{"compound": "Cs₃KOs₂O₈", "space_group": "P3̄m1, #164", "method": "r²SCAN shifted to the HSE06 gap", "computed absorption onset energy minus bandgap [eV]": 0.06, "direct absorption edge (α = 10 μm⁻¹) [eV]": 3.38, "α_direct at λ = 589 nm [per μm]": 0.00, "η_max of an ideal 0.5 μm thick solar cell (direct transitions only) [%]": 8.2}
{"compound": "LaZn₃Sb₃", "space_group": "P6₃/mmc, #194", "method": "r²SCAN+rVV10 shifted to the HSE06 gap", "computed absorption onset energy minus bandgap [eV]": 0.45, "direct absorption edge (α = 10 μm⁻¹) [eV]": 1.64, "α_direct at λ = 589 nm [per μm]": 33, "η_max of an ideal 0.5 μm thick solar cell (direct transitions only) [%]": 2.5}
{"compound": "AgGaO2", "space_group": "I-42d", "method": "r²SCAN shifted to the HSE06 gap", "computed absorption onset energy minus bandgap [eV]": 0.16, "direct absorption edge (α = 10 μm⁻¹) [eV]": 3.82, "α_direct at λ = 589 nm [per μm]": 3.3, "η_max of an ideal 0.5 μm thick solar cell (direct transitions only) [%]": 23.6}
{"compound": "CsGdTe₂", "space_group": "P6₃/mmc, #194", "method": "r²SCAN+rVV10 shifted to the HSE06 gap", "computed absorption onset energy minus bandgap [eV]": 0.35, "direct absorption edge (α = 10 μm⁻¹) [eV]": 2.74, "α_direct at λ = 589 nm [per μm]": 0.31, "η_max of an ideal 0.5 μm thick solar cell (direct transitions only) [%]": 15.1}
{"compound": "Pa₂TeCl₈", "space_group": "C2/m, #12", "method": "r²SCAN shifted to the HSE06 gap+SOC", "computed absorption onset energy minus bandgap [eV]": 0.01, "direct absorption edge (α = 10 μm⁻¹) [eV]": 2.19, "η_max of an ideal 0.5 μm thick solar cell (direct transitions only) [%]": 28.9}
{"compound": "NaCuPd₂F₈", "space_group": "P1̄, #2", "method": "r²SCAN shifted to the HSE06 gap", "computed absorption onset energy minus bandgap [eV]": 0.03, "direct absorption edge (α = 10 μm⁻¹) [eV]": 1.02, "α_direct at λ = 589 nm [per μm]": 13, "η_max of an ideal 0.5 μm thick solar cell (direct transitions only) [%]": 30.2}
{"compound": "Cs₂MnTiS₄", "space_group": "Fddd, #70", "method": "r²SCAN+rVV10 shifted to the HSE06 gap", "computed absorption onset energy minus bandgap [eV]": 0.51, "direct absorption edge (α = 10 μm⁻¹) [eV]": 3.60, "α_direct at λ = 589 nm [per μm]": 0.00, "η_max of an ideal 0.5 μm thick solar cell (direct transitions only) [%]": 4.3}
{"compound": "TmAgTe₂", "space_group": "P4̄2₁m, #113", "method": "r²SCAN+rVV10 shifted to the HSE06 gap", "remark": "4f levels left out", "computed absorption onset energy minus bandgap [eV]": 0.56, "direct absorption edge (α = 10 μm⁻¹) [eV]": 2.59, "α_direct at λ = 589 nm [per μm]": 2.5, "η_max of an ideal 0.5 μm thick solar cell (direct transitions only) [%]": 18.4}
{"compound": "Pb₂MnV₂O₈(OH)", "space_group": "P2₁/m, #11", "method": "r²SCAN+U shifted to the HSE06 gap", "computed absorption onset energy minus bandgap [eV]": 0.73, "direct absorption edge (α = 10 μm⁻¹) [eV]": 4.57, "α_direct at λ = 589 nm [per μm]": 0.00, "η_max of an ideal 0.5 μm thick solar cell (direct transitions only) [%]": 2.5}
{"compound": "KRhNpS₃", "space_group": "Cmcm, #63", "method": "r²SCAN shifted to the HSE06 gap", "computed absorption onset energy minus bandgap [eV]": 0.22, "direct absorption edge (α = 10 μm⁻¹) [eV]": 1.18, "α_direct at λ = 589 nm [per μm]": 53, "η_max of an ideal 0.5 μm thick solar cell (direct transitions only) [%]": 25.1}
{"compound": "Cs₄CdZnPb₂", "space_group": "C2/m, #12", "method": "r²SCAN shifted to the HSE06 gap+SOC", "computed absorption onset energy minus bandgap [eV]": 0.24, "direct absorption edge (α = 10 μm⁻¹) [eV]": 1.23, "α_direct at λ = 589 nm [per μm]": 52, "η_max of an ideal 0.5 μm thick solar cell (direct transitions only) [%]": 17.9}
{"compound": "PbSeBr₆", "space_group": "R3̄, #148", "method": "r²SCAN shifted to the HSE06 gap+SOC", "computed absorption onset energy minus bandgap [eV]": 0.12, "direct absorption edge (α = 10 μm⁻¹) [eV]": 2.18, "α_direct at λ = 589 nm [per μm]": 6.7, "η_max of an ideal 0.5 μm thick solar cell (direct transitions only) [%]": 26.6}